Computed values

At the r2SCAN+rVV10 level, NaAgPuSe3 (Cmcm) shows a unit-cell volume (Z = 4) of 599.0 Å³.

At the PBEsol level, SrCaMgAsP (Cmc21) shows a unit-cell volume (20 atoms) of 498.6 Å³.

According to MACE-MPA-0 (machine-learned potential), TiO2 (Fd-3m) has a unit-cell volume of 596.9 Å³ and a number of formula units Z of 8.

According to LDA, LaScO3 (P63/mmc) has a unit-cell volume of 145.2 Å³, a number of formula units Z of 2 and a volume per atom of 14.52 Å³.

At the r2SCAN+U+rVV10 level, wurtzite CoO (P63mc) shows a unit-cell volume (Z = 2) of 47.28 Å³.

According to r2SCAN, PtCu3Ag2 (P-3m1) has a unit-cell volume (6 atoms) of 85.07 Å³.

At the r2SCAN level, β-Mg2Si shows a unit-cell volume (Z = 4) of 253.4 Å³ and a volume per atom of 21.12 Å³.

At the PBEsol level, HgZnS2 (P-6m2) shows a unit-cell volume of 89.66 Å³ and a number of formula units Z of 1.

According to PBEsol, In2AlNP2 (P3m1) has a unit-cell volume of 121.6 Å³ and a number of formula units Z of 1.

According to HSE06, RbLiHgSe2 (I-4m2) has a unit-cell volume (10 atoms) of 274.5 Å³ and a volume per atom of 27.45 Å³.

At the AM05 level, C1b MnPtSn shows a unit-cell volume of 228.6 Å³ and a number of formula units Z of 4.

According to CHGNet 0.3.0 (machine-learned potential), CaAl2Si2-type BaCd2As2 (P-3m1) has a unit-cell volume of 144.4 Å³ and a number of atoms in the cell of 5.